Simulation summary

r²SCAN gives the V 2p level in F₆VZr (Fm3̄m, no. 225) (reference: vanadium, in space group 229) a ΔBE (initial-state contribution) of -1.30 eV.
r²SCAN predicts that the La 3d level in B1 BiLa (reference: fcc lanthanum, in space group 225) has a ΔBE (initial-state contribution) of 0.11 eV.
r²SCAN gives the Mo 3d level in InMgMoO₄ (Imma, no. 74) (reference: molybdenum, in space group 229) a ΔBE (initial-state contribution) of -0.43 eV.